First-principles data

| Compound | Symmetry | Method | Isochoric specific heat at 298 K [J/(g K)] |
|---|---|---|---|
| RbAuF6 | #148 | DFT-r2SCAN | 0.419 |
| ordered Mg0.5Zn0.5Se | #31 | r²SCAN+rVV10 | 0.375 |
| Mg2(PO4)(OH) | Pnma | DFT-r2SCAN | 0.877 |
| V2SiO5 | #70 | r²SCAN+U | 0.650 |
| ordered MgSnAs1.5P0.5 | #5 | r²SCAN+rVV10 | 0.339 |
| BaZnOSe | P3m1 | DFT-r2SCAN | 0.307 |
| MnGa2TeSe3 | #1 | r²SCAN+rVV10 | 0.296 |
| K2MnTe2 | #72 | r²SCAN+rVV10 | 0.313 |
| Th(AsO4)F | C2/m | DFT-r2SCAN | 0.344 |
| RbLuSe2 | #166 | r²SCAN+rVV10 | 0.232 |
| Tb2Co(SO4)2(TeO3)2 | #2 | r²SCAN+U | 0.403 |
| LaMnF5 | C2/c | r²SCAN+U | 0.540 |